Simulation summary

Crystal	Space group	Functional	Remark	Result
cubic CsO₄Cl	-	PBE+D3(BJ)	-	cell volume V (Z = 4) 490.0 Å³
Ga₄PAs₂Sb	R3m	MS0	-	cell volume (hexagonal axes, 24 atoms) 570.2 Å³; volume per atom 23.76 Å³
Ga₃Se₄	P-43m	r²SCAN+rVV10	-	unit cell volume (7 atoms) 176.9 Å³; volume per atom 25.27 Å³
NbRh₂Co	Ama2	HSE12	doubtful: the cells may be in different spin or electronic states, so their differences needn't come from the stated change	unit-cell volume (16 atoms) 214.1 Å³
RbNaTa2O6	Fm-3m	hybrid DFT (HSE06)	-	cell volume (40 atoms) 506.7 Å³
YbRu₂Si₂	I4/mmm	DFT (r2SCAN)	-	cell volume (Z = 2) 165.3 Å³
In₂AlAsS₃	Cm	r²SCAN+rVV10	-	unit cell volume 364.8 Å³; number of atoms in the cell 14; volume per atom 26.06 Å³
WVN	R3m	DFT (LDA)	-	unit cell volume (hexagonal axes) 98.47 Å³; number of atoms in the cell 9
Sr₂CaRh₃O₈	R3m	DFT (r2SCAN)	-	volume of the conventional unit cell (hexagonal axes) 586.3 Å³; number of formula units Z 3
Zn₈Se₃Te₅	P3m1	DFT-PBEsol	-	cell volume V 412.9 Å³; number of formula units Z 1
zirconium(IV) silicate	Cmmm	DFT-PBEsol	-	unit cell volume 123.3 Å³; number of formula units Z 2
MgZrN₂	R-3m	DFT (r2SCAN)	-	volume of the unit cell (hexagonal axes, 12 atoms) 137.6 Å³
SrMgSi	Pnma	PET-MAD-S 1.6 (machine-learned potential)	-	volume of the unit cell 305.1 Å³; number of atoms in the cell 12
Au₂Cu	P-62m	r²SCAN+D3(BJ)	-	volume of the conventional unit cell 137.9 Å³; number of formula units Z 3
Zr₄TiN₅	I4/m	DFT (r2SCAN)	-	conventional cell volume 232.2 Å³; number of formula units Z 2; volume per atom 11.61 Å³
Li2MoF6	P312	PET-OMat-S (machine-learned potential)	-	volume of the conventional unit cell 107.0 Å³; number of atoms in the cell 9
CaMgTeSe	P21/m	r²SCAN+rVV10	-	cell volume V 206.8 Å³; number of formula units Z 2; volume per atom 25.85 Å³
Ag3ZnO2	Pc	DFT (r2SCAN)	-	unit cell volume 1028 Å³; number of formula units Z 12; volume per atom 14.28 Å³
HfMoC₂	P6₃/mmc	DFT (r2SCAN)	-	cell volume 89.44 Å³; number of formula units Z 2
CrB-type YGe	-	DFT-PBE	-	unit cell volume (Z = 4) 182.9 Å³
ScBi2AlO6	R3	SevenNet-l3i5 (machine-learned potential)	-	unit cell volume (hexagonal axes) 379.6 Å³; number of formula units Z 3
Pb₂SnSiSb₄	I-4	MS0	-	cell volume V 438.1 Å³; number of formula units Z 2
Mg2Co5P3	Cmc21	DFT (r2SCAN)	-	volume of the conventional unit cell 476.8 Å³; number of formula units Z 4
bismuth manganese trioxide	P2₁/c	r²SCAN+U	-	unit cell volume 491.2 Å³; number of formula units Z 8
BaCr₂As₂	I4/mmm	DFT-PBE	not the ground state	conventional cell volume (Z = 2) 220.0 Å³
MgHgSe₂	Cc	PET-OMAD-S (machine-learned potential)	-	volume of the unit cell 876.9 Å³; number of formula units Z 8
HfTa2Nb3C6	P4/mmm	DFT (r2SCAN)	-	unit cell volume 136.6 Å³; number of atoms in the cell 12
Ti2RhPtAg2Al2	P-4m2	DFT (r2SCAN)	-	conventional cell volume (Z = 1) 123.2 Å³; volume per atom 15.40 Å³
HfSn3O8	Pmma	DFT (r2SCAN)	-	volume of the unit cell 586.1 Å³; number of atoms in the cell 48
FeRh₂Ga₃	P4/mmm	DFT-PBEsol	-	conventional cell volume 76.56 Å³; number of formula units Z 1
ZrPbS	P4/nmm	DFT-PBEsol	-	volume of the conventional unit cell 128.6 Å³; number of atoms in the cell 6
Hf₂Mo₃Cr	R-3m	DFT (LDA)	-	volume of the unit cell (hexagonal axes) 294.9 Å³; number of formula units Z 3